DFT results

r2SCAN+rVV10 predicts that In$_{3}$Te (indium telluride) (Pmmn) has a calculated electronic band gap E$_{g}$ with SOC included of 0.00 eV.
r2SCAN+U predicts that 8H-Ba$_{2}$CrTaO$_{6}$ has a C$_{11}$ of 279 GPa, a C$_{12}$ of 85.5 GPa, a C$_{13}$ of 87.5 GPa, a C$_{33}$ of 294 GPa and a C$_{44}$ of 89.2 GPa.